Calculated properties

According to r2SCAN+rVV10, Sc₃Sb₂Se [#12] has a magnetic moment of 0.0 μB/atom.

According to r2SCAN+rVV10, lanthanum ruthenium bromide (La₁₀Ru₂Br₁₅) [#2] has a magnetic moment of 0.0 μB/atom.

At the r²SCAN level, Ni7Zn2Ga3 [Fmmm] shows a magnetic moment of 0.0 μB/atom.

According to r2SCAN+U, indium chromium tungsten oxide (InCrWO₆) [#163] has a magnetic moment of 0.0 μB/atom.

According to r²SCAN, CaMnO2 [Pmmm] (3 + 3 superlattice) has a magnetic moment of 1.2 μB/atom.

At the r²SCAN level, Sc2Mg3In [Fmmm] shows a magnetic moment of 0.1 μB/atom.

At the r2SCAN+rVV10 level, Ba₆As₃O [#36] shows a magnetic moment of 0.1 μB/atom.

At the r²SCAN level, strontium actinium osmium oxide (SrAcOsO₆) [#163] shows a magnetic moment of 0.1 μB/atom.

According to r²SCAN, rubidium cadmium oxide (Rb₃Cd₂O₄) [#12] has a magnetic moment of 0.1 μB/atom.

At the AM05 level, the Zn-Mn-Sn compound ZnMnSn [#129] (same cell size and shape as MgMnSn) shows a magnetic moment of 0.9 μB/atom.

According to r²SCAN, Eu₂P₃O₁₀ [#8] has a magnetic moment of 0.9 μB/atom.

At the r²SCAN level, strontium ruthenium iron oxide (Sr₂RuFeO₆) [#12] (uniaxial [100] strain of -1%) (remark: doubtful: two programs disagree under PBEsol) shows a magnetic moment of 0.8 μB/atom.

At the r²SCAN level, 3R beta-CuSCN [#160] shows a magnetic moment of 0.0 μB/atom.

According to r²SCAN, DyPdAl [P-62m] (remark: 4f moments left out) has a magnetic moment of 0.0 μB/atom.

According to r2SCAN+rVV10, Cs₂SiSe₄ [#12] has a magnetic moment of 0.0 μB/atom.

At the r2SCAN+U level, magnesium zinc neptunium oxide (Mg₂ZnNpO₆) [#146] shows a magnetic moment of 0.1 μB/atom.

At the r²SCAN level, the Mg-Ti-Ni-Rh compound MgTiNiRh [#216] shows a magnetic moment of 0.1 μB/atom.

According to GGA-PBEsol, BaCa₂CuSnSiO₈ [#143] has a magnetic moment of 0.1 μB/atom.

According to r2SCAN+rVV10, manganese chromium telluride (MnCr₂Te₆) [#12] has a magnetic moment of 0.9 μB/atom.

According to HSE, copper manganese sulfide (CuMnS₂) [#194] (same cell size and shape as CuCoS₂) has a magnetic moment of 0.5 μB/atom.

At the PBE+U level, NaCl-type TmTe (4f states included as valence states) shows a magnetic moment of 0.5 μB/atom.

At the PBEsol+SOC level, manganese gallium nitride (Mn₃GaN) [#123] (remark: not the ground state) shows a magnetic moment of 0.0 μB/atom.

At the AM05+SOC level, MnNi6In [P4/mmm] shows a magnetic moment of 0.6 μB/atom.

At the BEEF-vdW level, a film, in (110) orientation, of Ti-V-Sn compound Ti₂VSn (slab thickness of about 12 Å, indexed in the ordered cell, Sn atoms nearest the surface replaced with Pb) (remark: doubtful: the cells may be in different spin or electronic states, so their differences needn't come from the stated change) shows a magnetic moment of 0.2 μB/atom.

At the r²SCAN level, the Nb-Ni-Ru compound Nb₂Ni₃Ru₃ [#47] shows a magnetic moment of 0.1 μB/atom.

According to r²SCAN, iron hafnium zirconium nitride (FeHf₂ZrN₅) [#36] has a magnetic moment of 0.0 μB/atom.

At the r²SCAN level, vanadium nickel arsenide (VNi₁₄As) [#123] shows a magnetic moment of 0.4 μB/atom.

According to r²SCAN, the Nb-Mo-Mn compound Nb₃MoMn₂ [#123] has a magnetic moment of 0.0 μB/atom.

At the r²SCAN level, the Zr-Ag-Cd compound ZrAgCd [#194] shows a magnetic moment of 0.0 μB/atom.

According to r²SCAN, NaSbF6 [Fm-3m] has a magnetic moment of 0.0 μB/atom.

According to HSE, the Mn-Co-Pd-Ni compound MnCoPd₂Ni₈ [#2] ((001)-plane biaxial strain: +2.4%, cell clamped out of plane) has a magnetic moment of 1.2 μB/atom.

At the r²SCAN level, chromium selenide (Cr₁₁Se₁₈) [#10] shows a magnetic moment of 1.1 μB/atom.